Simulation summary

tetragonal perovskite lead titanate, +2.4% biaxial strain parallel to (001), zero out-of-plane strain
functional: HSE06
calculated minimum direct energy gap: 3.621 eV

ULiNaO4 in Pnma, #62
functional: HSE06, on the structure from r2SCAN, of the electrons alone, at long wavelengths
HSE06 refractive index: 1.906
HSE06 birefringence: 0.222

Sc2Dy2S5 in C2/m, #12
functional: r2SCAN
remark: 4f moments left out
total magnetic moment per atom: 0.00 μ_B/atom

wurtzite zinc sulfide
functional: HSE06@PBE
calculated E_g: 3.47 eV
lab value: band gap 3.91 eV (2H, 2 K, gap at Gamma)

MgCr2O4 in Fd-3m
functional: PBE
total magnetic moment per atom: 0.00 μ_B/atom

RhPt2PdO6 in Cmmm, #65
functional: r2SCAN
total magnetic moment per atom: 0.00 μ_B/atom

LiV2O4H in P2_1/m, #11
functional: r2SCAN+U+rVV10
D_calc: 3.98 g/cm³

Cr2ClF5 in Pmn2_1, #31
functional: r2SCAN+U
D_calc: 3.70 g/cm³
energy above the convex hull of competing phases: 81 meV per atom

Ta3NaO8 in Pmmn, #59, [010] axis strained uniaxially by +1.2%
functional: HSE06@PBE
calculated E_g: 5.07 eV

Mg2CaAs2 in P-3m1, #164
functional: r2SCAN
calculated E_g: 1.67 eV

PtIr3 in P-6m2, #187
functional: LDA
remark: without LO-TO splitting
ω_max(Γ): 210 cm⁻¹

Mo2N (dimolybdenum nitride) in Pnnm, #58
functional: PBEsol
D_calc: 9.57 g/cm³
density of states at the Fermi level: 0.60 per eV per atom
lab value: Mo2N (cubic, Fm-3m): density 9.46 g/cm³ (298 K)